Computed values

Crystal & Symmetry & Case & Functional & Remark & Result & measured \\
\hline
substitutional Bi on the Si site at the TiSi(111)/Si(001) interface & - & 1.12×10¹⁴ per cm² & hybrid DFT (HSE06) & a lone dopant may differ; an idealized interface; the same calculation in r2SCAN failed its lab check & E(Si site, interior of Si) − E(main interface site) 1.30 eV; substitutional impurity energy in the third atomic plane of silicon, referenced to the principal interface site 0.40 eV; ΔE vs. main interface site (Si site, atomic layer 1 of Si) 0.00 eV; E(Si site, bulk TiSi) − E(main interface site) 2.75 eV & - \\
Hf2TiGeO8 & Cmmm & - & DFT-PBEsol & - & lowest ω$_{opt}$(Γ) (< 0 if imaginary) -72.02 cm-1 & - \\
CuGaTeSe & #160 & - & r2SCAN+rVV10 & - & bulk elastic modulus 61 GPa & - \\
Sr$_3$CoRuO$_6$ & #15 & at 300 K & r2SCAN+U & - & third-order force as a percentage of the second-order force for classical thermal displacements 16; percentage contribution of four-phonon processes to the scattering of heat-carrying phonons 11; coherence contribution to lattice thermal conductivity in percent 15 & - \\
Sr$_2$GaSn$_2$ & #12 & - & DFT (r2SCAN) & - & stiffness matrix element C$_{44}$ 25.2 GPa; stiffness matrix element C$_{55}$ 25.1 GPa; stiffness matrix element C$_{66}$ 16.5 GPa; stiffness matrix element C$_{15}$ 0.2 GPa; stiffness matrix element C$_{25}$ 2.9 GPa; stiffness matrix element C$_{35}$ -0.2 GPa & - \\
LiNpCu$_2$P$_2$ & #164 & - & DFT (r2SCAN) & - & plasma frequency ω$_p$ 2.26 eV; v$_F$,rms 5.55 ×10⁵ m/s; resistivity–mean free path product (ρλ) 55.0 ×10⁻¹⁶ Ω m²; minimum unscreened plasma frequency 1.83 eV; highest plasma frequency ω$_p$ in any direction 2.45 eV; product of resistivity and electron mean free path along the most favourable axis 47.9 ×10⁻¹⁶ Ω m² & - \\
Ag$_3$Al$_5$ & #12 & - & DFT (r2SCAN) & - & G-modulus 30.2 GPa; Young's modulus E 82.2 GPa; Poisson's ratio 0.36; crystallographic density D$_x$ 5.80 g/cm3; bulk modulus (K) 96.8 GPa; A$_U$ 1.3 & - \\
Pt$_4$AgTiCu$_4$ & #47 & -3% biaxial strain in the (100) plane & DFT (r2SCAN) & - & volume 13.8 Å^3/atom & - \\
SrYPt$_2$P$_2$(11$\bar{2}$0) slab & #164 & 4.1 Å film & HISS & - & N(E) within ~0.2 eV of E$_F$ 0.241 states/eV per atom & - \\
HfTiN$_2$O & #107 & - & DFT (r2SCAN) & doubtful & m$_e$* 0.37 m_0 & - \\
Ca$_3$Ga$_2$As$_2$S$_2$ & #166 & - & r2SCANh & - & computed band gap 1.46 eV & - \\
CaIn$_2$P$_2$ & #166 & - & r2SCAN+rVV10 & - & highest phonon frequency ω$_{max}$ 334 cm-1; maximum ω$_{LO}$(Γ) 334 cm-1; average phonon frequency ⟨ω⟩ 183 cm-1; Debye temperature θ$_D$ from the average phonon frequency 351 K; largest frequency gap in the phonon band structure 0 cm-1; ZPE 34.1 meV atom⁻¹ & - \\
Sr$_2$CaPt$_4$Ge$_3$ & #115 & - & DFT (r2SCAN) & - & formation enthalpy -0.86 eV per atom & - \\
TaCu$_2$Al & #123 & - & DFT-PBEsol & - & N(E) within ~0.2 eV of E$_F$ 0.484 states/eV per atom; Fermi-surface average of v$_F$ 5.957 10⁵ m/s; G$_H$ 70.69 GPa; Hill Young's modulus E$_H$ 185.9 GPa; C11 224.5 GPa; C12 145.3 GPa & - \\
Au5Ag6Zn & Immm & (001) surface, 12.0 Å film & DFT (r2SCAN) & - & N(E) within ~0.2 eV of E$_F$ 0.253 states/eV per atom & - \\
baddeleyite (zirconium dioxide) & - & C–F defect pair (C$_{O}$–F$_{i}$) & hybrid DFT (HSE06) & C_O–F_i can rearrange into a lower defect; shallow levels aren't counted & lowest stable charge state -3 e & - \\
Ca$_2$HgSb & #38 & - & r2SCAN+rVV10 & - & d$_{NN}$(Hg–Sb) 3.06 Å; d$_{NN}$(Ca–Hg) 3.09 Å & - \\
CaBe$_2$As$_2$ & #164 & - & evGW0@r2SCAN & - & computed band gap 1.64 eV & - \\
Sc7Ti4N12 & P-1 & (011) surface & DFT (r2SCAN) & - & surface energy σ 1.62 J m⁻² & - \\
monoclinic Dy2O3 & C2/m & interstitial K & DFT (r2SCAN) & 4f moments left out & V(host + one K atom) − V(host) 15.7 Å3; change in total magnetic moment of the cell on adding one K atom 0.00 Bohr magnetons & - \\
TbMoO4Cl & C2/m & holes & r2SCAN+SOC & - & thermoelectric power at 900 K and a carrier density of 1e+18 cm⁻³ 765 uV/K; thermoelectric power at 900 K and a carrier density of 1e+19 cm⁻³ 566 uV/K; thermoelectric power at 900 K and a carrier density of 1e+20 cm⁻³ 367 uV/K; thermoelectric power at 900 K and a carrier density of 1e+21 cm⁻³ 160 uV/K & - \\
CrPb$_2$ & #180 & - & DFT (r2SCAN) & - & volume 26.0 Å^3/atom & - \\
Cd$_3$Zn$_2$TeSe$_4$ & #44 & - & r2SCAN+rVV10 & - & net spin moment 0.00 μ_B/atom & - \\
Ca$_4$Al$_5$ & #194 & - & DFT (r2SCAN) & - & real part of the relative permittivity at 633 nm -2.9; Im(ε) at 633 nm 22 & - \\
Pd$_7$PtAu$_4$ & #2 & - & DFT (r2SCAN) & - & local magnetic moment on Pt 0.28 Bohr magnetons & - \\
ordered Zr$_{0.75}$Ti$_{0.25}$ & #59 & - & DFT (r2SCAN) & - & reflectivity (450 nm) 62 %; reflectivity (550 nm) 64 %; reflectivity (633 nm) 62 %; reflectivity (650 nm) 61 % & - \\
platinum & - & - & DFT (r2SCAN) & - & electron-phonon resistivity at 300 K 9.3 μΩ cm & resistivity = 11 μΩ cm (bulk) \\
La$_3$SO$_3$ & #148 & - & SevenNet-0 (machine-learned potential) & - & formation enthalpy -3.11 eV per atom & - \\
a-Co$_{18}$Fe$_{69}$Y$_{13}$ & - & - & DFT (r2SCAN) & a learned potential made the glass; this method failed its lab check & κ$_L$(300 K) 0.74 W/(m·K) & - \\
Sn$_3$Sb & #21 & - & r2SCAN+rVV10 & - & Im ε$_{inter}$ at ħω = 3 eV 6.8; Im ε$_{inter}$ at ħω = 5 eV 4.7 & - \\
schafarzikite-type NiSb$_2$O$_4$ & - & - & r2SCAN+U & - & basal-plane hole effective mass 12 m_0; hole eff. mass (c direction) 0.97 m_0 & - \\
Ca3Ga3TaSi2O14 & P321 & - & the RPA on formation and cohesion (on r2SCAN's orbitals) & - & cohesive energy in the random-phase approximation 5.73 eV per atom; random-phase-approximation (RPA) formation energy -2.93 eV per atom & - \\